Simulation summary

DFT-r2SCAN run on a-SiO2, substitutional Au on the Si site (AuSi), Δμ_Au = 0 (fcc Au), Δμ_Si = 0 (elemental Si), EF − E_VBM = 0, site average (remark: the same calculation in HSE06 failed its lab check; a learned potential made the glass) finished: E_f (q = 0) = 11.74 eV, E_f (q = -1) = 13.42 eV, E_f (q = -2) = 18.20 eV
DFT-r2SCAN run on a-La2O3, substitutional In on the La site (InLa), mean over sites, Fermi level at the valence band's top, against tetragonal In and double hcp La (remark: the same calculation in HSE06 failed its lab check; a learned potential made the glass) finished: E_f (q = +1) = 4.52 eV, E_f (q = 0) = 4.55 eV, E_f (q = -1) = 7.34 eV, E_f (q = -2) = 9.60 eV
DFT-r2SCAN run on a-Al2O3, substitutional As on the Al site (AsAl), average over sites, Fermi level at the valence band maximum, elemental references black arsenic and fcc aluminum (remark: the same calculation in HSE06 failed its lab check; a learned potential made the glass) finished: E_f (q = +2) = 3.80 eV, E_f (q = +1) = 5.32 eV, E_f (q = 0) = 6.31 eV, E_f (q = -1) = 10.00 eV
DFT-r2SCAN run on amorphous MgAl2O4, B on Al's site, mean over sites, Fermi level at the valence band's top, against α-rhombohedral B and fcc Al (remark: the same calculation in HSE06 failed its lab check; a learned potential made the glass) finished: E_f (q = +1) = 2.06 eV, E_f (q = 0) = 2.04 eV, E_f (q = -1) = 6.59 eV